First-principles data

At the G₀W₀@HSE06 with spin-orbit coupling level, tellurantimony (Sb₂Te₃) (start: HSE06) shows a G0W0 class margin of 0.15 eV and an E_inv (G0W0, negative for inverted bands) of -0.15 eV.